First-principles data

* TmEr2Na3Te6 (space group C2/m): r2SCAN+rVV10 electron effective mass mn* (density of states) 1.3 mₑ, effective conduction band density of states (300 K) 3.7e+19 per cm³, CB1–CB2 separation 0.31 eV, hole effective mass 0.50 mₑ, mdh* 1.0 mₑ, effective density of states at the valence band edge at 300 K 2.7e+19 per cm³
* 3R-MoSeS (space group R3m): HSE06+SOC intrinsic electrical conductivity divided by the relaxation time at 900 K 0.0030 ×10¹⁸ per Ω m s
* (100) Ni2La3Ge4 surface (space group C2/m), outermost layer a half-occupied layer of La, subsurface Ge and Ni: r²SCAN change in distance of the outermost La atoms from the slab midplane on relaxation -0.18 Å
* Pd3TbBa4O12 (space group C2/m): HSE (remark: 4f levels left out) theoretical band gap in one spin channel 3.52 eV
* wurtzite-stannite SnHgAg2Se4: r2SCAN+rVV10 Ag 4d PDOS at EF (states/eV/Ag atom) 0.003, Hg 5d PDOS at EF (states/eV/Hg atom) 0.00, Sn 5s PDOS at EF (states/eV/Sn atom) 0.00, Sn 5p PDOS at EF (states/eV/Sn atom) 0.00, Se 4p PDOS at EF (states/eV/Se atom) 0.005
* Al2Pd2AgNi (space group P3m1): MACE-MPA-0 (machine-learned potential) c44 35.74 GPa, Hill-averaged Poisson ratio 0.375, polycrystalline longitudinal elastic wave velocity vl 4.719 km/s, speed of sound (shear waves, polycrystal) 2.112 km/s, ΘD (elastic) 290.9 K
* Zn0.267Mn0.733Ni (space group Pm-3m), substitutionally disordered alloy: r²SCAN E_f -0.3 eV per atom
* MgSr2As2 (space group Cmc2_1): r2SCAN+rVV10 and r2SCAN Fröhlich coupling constant α for electrons 0.953, Eb (electron polaron) 25 meV, polaron mass for electrons 0.44 mₑ, αh 1.26, hole-polaron binding energy Eb 33 meV, h⁺ polaron eff. mass 0.88 mₑ
* SnNi4Mn (space group C2/m): r²SCAN stiffness matrix element C11 262 GPa, stiffness matrix element C12 150 GPa, stiffness matrix element C13 108 GPa, stiffness matrix element C22 219 GPa, stiffness matrix element C23 142 GPa, stiffness matrix element C33 229 GPa
* ZnIrMnTi (space group F-43m): r²SCAN Zn 3d PDOS per atom integrated over occupied states 9.9, EF-referenced center of mass of the occupied Zn 3d partial DOS -7.58 eV
* Sc7Sb3Te6 (space group P-31m): r2SCAN+rVV10 volume per atom 28 Å³ per atom
* AgBiF4 (space group P4/mmm): GGA-PBEsol (remark: doubtful: two programs disagree under PBEsol) ε(0) 26